Simulation summary

compound  space group  theory  result
La4B2N5  C2/m  DFT (r2SCAN)  elastic stiffness constant C46 1.1 GPa
La2GeSi3  Imm2  DFT (r2SCAN)  elastic stiffness constant C44 30.8 GPa; elastic stiffness constant C55 41.9 GPa; elastic stiffness constant C66 39.7 GPa
La3RhPd2InSn2  Amm2  DFT (r2SCAN)  elastic stiffness constant C44 28.5 GPa; elastic stiffness constant C55 41.7 GPa; elastic stiffness constant C66 41.3 GPa
Pt2IrCoLa6  R3  DFT (r2SCAN)  elastic stiffness constant C11 73.1 GPa; elastic stiffness constant C12 47.4 GPa; elastic stiffness constant C13 48.4 GPa; elastic stiffness constant C33 74.5 GPa; elastic stiffness constant C44 19.1 GPa; elastic stiffness constant C14 -1.1 GPa